Computed values

- Al$_4$PAs$_3$ (space group I$\bar{4}$2m, tetragonal): WC unit cell volume 360.5 Å³, number of formula units Z 2
- magnesia (MgO) (space group R3m, rhombohedral): r²SCAN unit cell volume (hexagonal axes) 212.4 Å³, number of atoms in the cell 18, volume per atom 11.80 Å³
- TaNi$_6$Ga (space group P4/mmm, tetragonal): r²SCAN unit-cell volume 92.08 Å³, number of atoms in the cell 8
- antimony(III) bromide (SbBr$_3$) (space group R$\bar{3}$, rhombohedral): r²SCAN+rVV10 unit-cell volume (hexagonal axes, Z = 6) 845.0 Å³, volume per atom 35.21 Å³
- platinum monosilicide (PtSi) (space group P2$_1$3, cubic): GGA-PBE unit cell volume 121.8 Å³, number of formula units Z 4
- MoPd$_{14}$Cu (space group P4/mmm, tetragonal): r²SCAN volume of the conventional unit cell (Z = 1) 235.5 Å³
- Hf$_2$Ta$_3$C$_5$ (space group R$\bar{3}$m, rhombohedral): GGA-PBE unit cell volume (hexagonal axes, Z = 3) 351.3 Å³, volume per atom 11.71 Å³
- C$_{14}$N$_2$H$_6$SeS (space group P1, triclinic): HSE06+D3(BJ) unit cell volume (Z = 1) 273.2 Å³, volume per atom 11.38 Å³
- CuAu-ordered InGaP$_2$: GGA-PBEsol cell volume V 90.51 Å³, number of formula units Z 1
- Al$_2$AsSb (space group R3m, rhombohedral): DFT-LDA conventional cell volume (hexagonal axes) 303.5 Å³, number of formula units Z 3
- zinc blende magnesium selenide: r²SCAN unit cell volume (8 atoms) 210.3 Å³
- CdPbMg$_2$O$_4$ (space group Pmm2, orthorhombic): rev-vdW-DF2 unit cell volume 132.6 Å³, number of formula units Z 1, volume per atom 16.57 Å³
- tin(II) chloride (SnCl$_2$) (space group P$\bar{3}$m1, trigonal): r²SCAN+rVV10 unit cell volume 88.79 Å³, number of formula units Z 1, volume per atom 29.60 Å³
- Hf2Zr2C3Cl2 (space group P-3m1): r²SCAN+D4 volume of the conventional unit cell 282.2 Å³, number of atoms in the cell 18
- ZnSbAs (space group P3m1, trigonal): MS0 unit-cell volume 62.98 Å³, number of formula units Z 1
- InB$_3$P$_4$ (space group P$\bar{4}$3m, cubic): SCAN volume of the unit cell (8 atoms) 117.9 Å³
- LaAuO (space group P4/nmm, tetragonal): r²SCAN unit-cell volume 124.0 Å³, number of atoms in the cell 6
- CoPtNi$_2$ (space group C2/m, monoclinic): MACE-MPA-0 (machine-learned potential) volume of the conventional unit cell (Z = 2) 98.58 Å³, volume per atom 12.32 Å³
- LaZnAl$_2$Si (space group I4mm, tetragonal): r²SCAN-L conventional cell volume (Z = 2) 192.5 Å³
- rhombohedral Cu2RhCl6 (space group #148): rVV10 cell volume V (hexagonal axes) 574.7 Å³, number of atoms in the cell 27, volume per atom 21.29 Å³
- MoSn3As6 (space group P21): r²SCAN+rVV10 volume of the unit cell (80 atoms) 1746 Å³
- VPd2Ni (space group P4/mmm): GGA-PBEsol unit-cell volume (Z = 1) 52.27 Å³
- LaFeN$_2$ (space group P3$_1$21, trigonal): r²SCAN unit cell volume (12 atoms) 177.1 Å³
- ScSbS$_3$ (space group R3c, rhombohedral): r²SCANh unit cell volume (hexagonal axes) 742.5 Å³, number of formula units Z 6
- CsPr5Ru9Ir3Si10Sb2 (space group Pmm2): r²SCAN unit cell volume (Z = 1) 577.5 Å³
- MgZn$_2$PBr$_3$ (space group Pm, monoclinic): r²SCAN+rVV10 conventional cell volume (Z = 1) 185.0 Å³
- Tl$_2$Mn$_3$F$_{12}$ (space group R$\bar{3}$m, rhombohedral): r²SCAN+U volume of the unit cell (hexagonal axes, 51 atoms) 769.6 Å³
- Sn3Sb4 (space group P63/m): GGA-PBE cell volume V (Z = 2) 560.1 Å³
- Mg$_3$B$_2$Te$_6$ (space group R$\bar{3}$c, rhombohedral): r²SCAN unit-cell volume (hexagonal axes) 2310 Å³, number of atoms in the cell 66
- BaIn$_2$ZrSe$_6$ (space group C2/m, monoclinic): r²SCAN unit cell volume (20 atoms) 629.0 Å³, volume per atom 31.45 Å³
- CaCuZn2 (space group R3m): r²SCAN+SOC unit cell volume (hexagonal axes, 12 atoms) 235.7 Å³, volume per atom 19.64 Å³
- C6H8CdCl2N2 (space group P21/m): r²SCAN+rVV10 unit-cell volume (Z = 2) 432.4 Å³, volume per atom 11.38 Å³